DFT results

* bilayer of NbFeTe₄: r2SCAN+rVV10 (remark: this method failed a lab check: work of separation) work of adhesion 0.369 J/m^2
* rhombohedral Ca₂AsI (10-14) covered by fcc Al (100): r2SCAN+rVV10 (remark: this method failed a lab check: work of separation) interfacial work of separation 0.711 J/m^2
* TiSi₂ (010) (Fddd) covered by hexagonal Ti₅Si₃ (0001): r2SCAN+rVV10 interfacial work of separation 3.67 J/m^2, shortest film–substrate distance 2.13 Å, work function of the film minus that of the substrate -1.48 eV
* Cu₃Au (111) in contact with C49-type TiSi₂ (001): r2SCAN+rVV10 interfacial work of separation 2.84 J/m^2, work of adhesion (capped at twice the metal surface energy) 2.84 J/m^2, contact angle (CA) 42 degrees, interfacial distance 1.96 Å
* rhombohedral YOF (0001) covered by orthorhombic MoO₃ (100): r2SCAN+rVV10 interfacial work of separation 0.17 J/m^2, shortest film–substrate distance 2.49 Å, interfacial dipole 0.00 eV
* trigonal Ge₂Sb₂Te₅ (0001) covered by cubic CeO₂ (111): r2SCAN+rVV10 interfacial work of separation 0.309 J/m^2, shortest film–substrate distance 3.20 Å, interfacial dipole 0.0554 eV
* hexagonal WSe₂ (0001) covered by rhombohedral Sr₂NI (10-14): r2SCAN+rVV10 interfacial work of separation 0.36 J/m^2, shortest film–substrate distance 3.33 Å, interfacial dipole -0.41 eV
* monoclinic LaVO₄ (001) covered by tetragonal TeO₂ (110): r2SCAN+rVV10 interfacial work of separation 0.67 J/m^2, shortest film–substrate distance 2.37 Å, interfacial dipole -0.87 eV